Computed values

1. potassium triniobate in Cmcm, molybdenum on the niobium site, on the 8f position with (x, y, z) = (0, 0.37, 0.06): r²SCAN with HSE06 band edges (+1/0) donor level above the valence band 3.13 eV, (+1/0) donor level below the conduction band 1.00 eV, (0/-1) acceptor level above the valence band 3.94 eV
2. MoTl3F6 in C2/m, wavelength: 193: HSE06 with independent particles, at long wavelengths static refractive index (HSE06, independent-particle approximation) 1.80, static birefringence Δn (HSE06, IPA) 0.027
3. diaboleite (Pb2CuO4H4Cl2): r²SCAN+rVV10 one-dimensional r.m.s. amplitude of vibration of lead atoms at 298 K 0.113 angstrom, one-dimensional r.m.s. amplitude of vibration of copper atoms at 298 K 0.106 angstrom, one-dimensional r.m.s. amplitude of vibration of oxygen atoms at 298 K 0.117 angstrom, one-dimensional r.m.s. amplitude of vibration of hydrogen atoms at 298 K 0.178 angstrom, one-dimensional r.m.s. amplitude of vibration of chlorine atoms at 298 K 0.138 angstrom
4. amorphous SiAlON (31 at.% Si, 4.2 at.% Al, 57.6 at.% O and 7.1 at.% N): r²SCAN (remark: a learned potential made the glass) DC dielectric constant 4.672
5. Rh3Ni2Y5 in R-3m: r²SCAN calculated density 7.33 g/cm^3, E_hull (compound itself excluded from the hull) 29 meV per atom, atomisation energy per atom 5.26 eV/atom, DOS(EF) 0.51 per eV per atom
6. Pb6B10O21 in P-1, thallium on the lead site, on the 2i (0.34, 0.14, 0.7) site: r²SCAN with HSE06 band edges (+1/-1) transition level above the valence band 1.25 eV, (+1/-1) transition level below the conduction band 3.11 eV
7. MnHfCl6 in R-3: r²SCAN+U+rVV10 ΔE_hull 28 meV per atom, calculated density 3.91 g/cm^3, ΔEf with SOC -1.899 eV/atom
8. TiGa4O8 in C2/m, at 2 GPa: GGA-PBEsol electron band mass 0.85 m_0